Calculated properties

r²SCAN+rVV10 gives Se4Sr3Y (Cmmm) an intensity reflection coefficient at 450 nm of 14 %, an intensity reflection coefficient at 550 nm of 9 %, an intensity reflection coefficient at 633 nm of 6 % and an intensity reflection coefficient at 650 nm of 5 %.
r2SCAN predicts that HfSnTa (I4/mmm) has an intensity reflection coefficient at 450 nm of 49 %, an intensity reflection coefficient at 550 nm of 49 %, an intensity reflection coefficient at 633 nm of 52 % and an intensity reflection coefficient at 650 nm of 52 %.
r2SCAN predicts that CuMoPt4 (C2/m) has an intensity reflection coefficient at 450 nm of 68 %, an intensity reflection coefficient at 550 nm of 69 %, an intensity reflection coefficient at 633 nm of 69 % and an intensity reflection coefficient at 650 nm of 69 %.
r2SCAN predicts that BaCu3Zn2 (Cmcm) has an intensity reflection coefficient at 450 nm of 57 %, an intensity reflection coefficient at 550 nm of 67 %, an intensity reflection coefficient at 633 nm of 68 % and an intensity reflection coefficient at 650 nm of 69 %.
r2SCAN gives PtS4Y5 (I4/mmm) an intensity reflection coefficient at 450 nm of 19 %, an intensity reflection coefficient at 550 nm of 40 %, an intensity reflection coefficient at 633 nm of 57 % and an intensity reflection coefficient at 650 nm of 60 %.
r2SCAN gives CaPd4Zn2 (Fmmm) an intensity reflection coefficient at 450 nm of 53 %, an intensity reflection coefficient at 550 nm of 59 %, an intensity reflection coefficient at 633 nm of 59 % and an intensity reflection coefficient at 650 nm of 59 %.
r2SCAN gives Sr2LaZn3 (Cmmm) an intensity reflection coefficient at 450 nm of 58 %, an intensity reflection coefficient at 550 nm of 64 %, an intensity reflection coefficient at 633 nm of 60 % and an intensity reflection coefficient at 650 nm of 60 %.
r2SCAN gives LiRh3 (Imm2) an intensity reflection coefficient at 450 nm of 73 %, an intensity reflection coefficient at 550 nm of 74 %, an intensity reflection coefficient at 633 nm of 74 % and an intensity reflection coefficient at 650 nm of 74 %.
r2SCAN gives MgPd3Zr2 (P4/mmm) an intensity reflection coefficient at 450 nm of 34 %, an intensity reflection coefficient at 550 nm of 52 %, an intensity reflection coefficient at 633 nm of 64 % and an intensity reflection coefficient at 650 nm of 66 %.
r2SCAN predicts that La2Zn15Ga2 (R-3m) has an intensity reflection coefficient at 450 nm of 71 %, an intensity reflection coefficient at 550 nm of 69 %, an intensity reflection coefficient at 633 nm of 67 % and an intensity reflection coefficient at 650 nm of 66 %.
r2SCAN gives MgPd4Sn (C2/m) an intensity reflection coefficient at 450 nm of 45 %, an intensity reflection coefficient at 550 nm of 55 %, an intensity reflection coefficient at 633 nm of 61 % and an intensity reflection coefficient at 650 nm of 62 %.
r2SCAN gives Sr2Pd3SnAs4 (P-4m2) an intensity reflection coefficient at 450 nm of 40 %, an intensity reflection coefficient at 550 nm of 40 %, an intensity reflection coefficient at 633 nm of 46 % and an intensity reflection coefficient at 650 nm of 46 %.
r2SCAN predicts that Zr12In3Ga (P4/mmm) has an intensity reflection coefficient at 450 nm of 53 %, an intensity reflection coefficient at 550 nm of 57 %, an intensity reflection coefficient at 633 nm of 56 % and an intensity reflection coefficient at 650 nm of 56 %.
r2SCAN predicts that ErInPd (P-62m) has an intensity reflection coefficient at 450 nm of 50 %, an intensity reflection coefficient at 550 nm of 46 %, an intensity reflection coefficient at 633 nm of 50 % and an intensity reflection coefficient at 650 nm of 52 %.
r2SCAN predicts that Ga2LaNiPt (P4/nmm) has an intensity reflection coefficient at 450 nm of 47 %, an intensity reflection coefficient at 550 nm of 55 %, an intensity reflection coefficient at 633 nm of 54 % and an intensity reflection coefficient at 650 nm of 54 %.
r2SCAN gives BaMg4Zn (Pmma) an intensity reflection coefficient at 450 nm of 71 %, an intensity reflection coefficient at 550 nm of 70 %, an intensity reflection coefficient at 633 nm of 68 % and an intensity reflection coefficient at 650 nm of 68 %.